Simulation summary

CaScOsO6 (P-31c); HSE06; theoretical E_g 0.92 eV